r²SCAN run on sodium yttrium selenide NaY3Se4 (space group Pm-3m) finished: magnetic moment per formula unit = 0.00 μB
rev-vdW-DF2 run on Si2Se (space group Cmcm) finished: magnetic moment = 0.00 μB per formula unit